Computed values

barium bismuth oxide (BaBi2O6) (space group Fddd) by r²SCAN -> cell volume per atom 17.4 Å³ per atom
titanium palladium silicide (TiPdSi) (space group Pnma) by r²SCAN (remark: metallic, and in good metals electrons carry most of the heat) -> B/G 1.90, P-wave velocity VP 6.66 km/s, shear-wave speed cs 3.71 km/s, average elastic wave velocity vm 4.13 km/s, TD 502 K, minimum lattice contribution to the thermal conductivity 1.3 W/m·K
AgSbF6 (space group Fm-3m) by r2SCAN shifted to the HSE06 gap -> static refractive index n(0) 1.42, high-frequency dielectric constant ε∞ 2.03, index of refraction at 589 nm 1.44, constringence 28, optical absorption edge at 1 μm⁻¹ (direct transitions only) 3.85 eV, computed blueshift of the absorption onset from the bandgap 0.29 eV
RhPd3Sb2 (space group C2/m) by r²SCAN -> mean atoms-in-molecules (AIM) basin volume for Rh 16.0 Å³, mean atoms-in-molecules (AIM) basin volume for Pd 17.1 Å³, mean atoms-in-molecules (AIM) basin volume for Sb 18.6 Å³